First-principles data

When tetragonal Bi2Sc2K2Se [I4/mmm, no. 139] is calculated with r2SCAN+rVV10, the unscreened intraband plasma energy is 1.56 eV, the smallest principal Drude plasma energy ħω_p is 1.38 eV, the position of the lowest plasmon resonance is 11.76 eV, the solar absorptance at zero transmittance is 64 %, the visible light transmittance of a 10 nm film is 36 % and the width of the hyperbolic region is 0.00 eV.

When SrRuZn2Ga [P4/mmm] is calculated with DFT (r2SCAN), the unscreened intraband plasma energy is 4.19 eV, the smallest principal Drude plasma energy ħω_p is 3.80 eV, the position of the lowest plasmon resonance is 12.36 eV, the threshold photon energy ħω_ib for interband absorption is 0.60 eV, the solar absorptance at zero transmittance is 59 % and the visible light transmittance of a 10 nm film is 42 %.